DFT results

GdCu2ScO4 (P-3m1) by r2SCAN → electron mass (in the ab plane) 1.1 m_e, electron mass (along c) 3.4 m_e
SrFeNpO5 (C2/c) by HSE06 → computed band gap 1.38 eV
cubic Pb2MnTeO6 (Fm-3m) by HSE06 (remark: not the ground state) → net magnetic moment 0.50 μB/atom
orthorhombic Sr5CaAl2O8F2 (Fmm2), Ho dopant on a Ca site (HoCa) by r2SCAN with HSE06 band edges (remark: further charges may be stable) → emission width at 300 K (hole capture at charge 0) 0.65 eV
orthorhombic Hf4PdGa3 (Pmm2) by r2SCAN → plasma frequency 3.27 eV, rms Fermi velocity 3.65 ×10⁵ m/s, resistivity times mean free path 18.0 ×10⁻¹⁶ Ω m², lowest plasma frequency 2.05 eV, highest plasma frequency 4.05 eV, resistivity times mean free path along best axis 12.1 ×10⁻¹⁶ Ω m²
braunite Mn7SiO12 by r2SCAN+U → other spins edge below the valence band top 1.82 eV, other spins edge above the conduction band bottom 1.83 eV
orthorhombic RbGaH3 (Imm2) by HSE06 → computed band gap 4.04 eV
rhombohedral KCo2SbCl8 (R-3) by r2SCAN+U+rVV10 → volume 26.0 Å³/atom
chalcopyrite CuAlS2 (I-42d) by HSE06 → computed least direct gap 3.17 eV; vs experiment: band gap 3.49 eV (chalcopyrite)
PdCu4Ge (C2/m) by r2SCAN → reflectance (450 nm) 54 %, reflectance (550 nm) 59 %, reflectance (633 nm) 66 %, reflectance (650 nm) 68 %
monoclinic Sc4AsSe2S (P2/m) by r2SCAN → shear modulus 55.8 GPa, Young's modulus 139 GPa, Poisson ratio 0.25, density 4.67 g/cm³, hydrostatic bulk modulus 91.1 GPa, universal anisotropy index 0.77
a-Se45As42Ge13 by r2SCAN+rVV10 (remark: a learned potential made the glass) → mean Born charge (As) 0.64 e, mean Born charge (Ge) 2.29 e, mean Born charge (Se) -1.26 e
RbMgBO3 (P213), holes by r2SCAN + SOC (remark: The holes are so heavy that they may hop rather than move in bands, which the calculation assumes) → highest power factor over relaxation time (300 K) 17 ×10¹⁰ W/(m K² s), highest power factor over relaxation time (600 K) 16 ×10¹⁰ W/(m K² s), highest power factor over relaxation time (900 K) 14 ×10¹⁰ W/(m K² s)
monoclinic Nb3Rh2As2 (C2/m) by r2SCAN+rVV10 → computed band gap 0.00 eV
rhombohedral CaSc(BO3)2 (R-3) by r2SCAN → mean phonon frequency (Ca) 182 cm-1, mean phonon frequency (Sc) 200 cm-1, mean phonon frequency (B) 811 cm-1, mean phonon frequency (O) 446 cm-1
monoclinic LaSc3Se6 (P21/m) by r2SCAN shifted to the HSE06 gap → computed onset above band gap 0.74 eV, onset of direct absorption at 10 per μm 2.58 eV, direct absorption at 589 nm 3.2 per μm, efficiency of an ideal solar cell 0.5 μm thick by direct absorption 16.0 %
LiMn(PO4)2 (P-1) by r2SCAN+U → net magnetic moment 0.00 μB/atom
TiNb2WC2 (Pm), neutral W vacancy (site 2 of 2), 24-atom cell by r2SCAN → density of states within about 0.4 eV of the Fermi level 0.554 states/eV per atom
trigonal LaScMoO6 (P312), holes by r2SCAN + SOC → highest power factor over relaxation time (300 K) 17 ×10¹⁰ W/(m K² s), highest power factor over relaxation time (600 K) 25 ×10¹⁰ W/(m K² s), highest power factor over relaxation time (900 K) 29 ×10¹⁰ W/(m K² s)
Fm-3m Rh(111) on R-3m B13C2(0001) by r2SCAN+rVV10 → work of separation 4.58 J/m², shortest distance across 2.03 Å, contact potential 0.0697 eV
LiAl2Te4 (P-3m1) by r2SCAN+rVV10 → density 4.57 g/cm³, energy above competing phases 108 meV/atom, cohesive energy 3.29 eV/atom, states at Fermi level 0.41 per eV per atom
orthorhombic ScB2C (Pbam) by r2SCAN → mean interband ε2 from 800 to 2500 nm 18
TiTa2W2Mo4 (C2/m) by r2SCAN → interband ε2 (3 eV) 22, interband ε2 (5 eV) 21
orthorhombic Cs2BeF4 (Pnma) by r2SCAN → field gradient Vzz (Be) -0.048 ×10²¹ V/m², field gradient's asymmetry (Be) 0.91, quadrupole coupling size (Be) 0.062 MHz, highest NQR line (Be) 0.035 MHz
Ba2AgAu2 (Immm) by r2SCAN → colour CIELAB (L*) 78, colour CIELAB (a*) 0.00, colour CIELAB (b*) 7, colour CIELAB (C*) 7
ZrTi2Zn (P4/mmm) by r2SCAN → bulk modulus 90 GPa
monoclinic RbMgMnCl6 (C2) by r2SCAN+U+rVV10 shifted to the HSE06 gap → refractive index at long wavelengths 1.76, electronic permittivity 3.11, refractive index at 589 nm 1.76, birefringence at long wavelengths 0.205, birefringence at 589 nm 0.339, onset of direct absorption at 1 per μm 1.90 eV
monoclinic RaPb5S6 (C2/m) by r2SCAN shifted to the HSE06 gap + SOC → refractive index at long wavelengths 3.46, electronic permittivity 12.0, refractive index at 589 nm 4.24, birefringence at long wavelengths 0.062, birefringence at 589 nm 0.210, onset of direct absorption at 1 per μm 1.33 eV
tetragonal CdAs2 (I4122), bands: hse06, direction: fastest, kelvin: 300, field: 100, length: 50, alpha: 1.41 by ensemble Monte Carlo (on r2SCAN's valleys corrected by HSE06, with an input set by hand) (remark: with an input chosen by hand, with couplings borrowed from higher states) → maximum drift velocity of electrons 0.93 10⁷ cm/s, field at which electrons reach 90% of their maximum velocity 12 kV/cm, fall of the electrons' velocity between the field of its maximum and twice that field 15 %, mean velocity of electrons over their first 50 nm at 100 kV/cm 2.39 10⁷ cm/s, electron mobility along the field by Monte Carlo 880 cm²/(V s)
Cs2ZrGe3O9 (P63/m) by r2SCAN shifted to the HSE06 gap → refractive index at long wavelengths 1.73, electronic permittivity 2.99, refractive index at 589 nm 1.75, birefringence at long wavelengths 0.045, birefringence at 589 nm 0.048, Abbe number 49
tetragonal Y2NiRhB2N2 (P-4m2) by r2SCAN → permittivity at 633 nm (ε1) 0.25, permittivity at 633 nm (ε2) 7.5
tetragonal Ag4HfTe4 (I-42m) by r2SCAN and r2SCAN+rVV10 (remark: signs depend on the cell's orientation) → Pockels coefficient (r41) 0.40 pm/V, Pockels coefficient (r63) -0.06 pm/V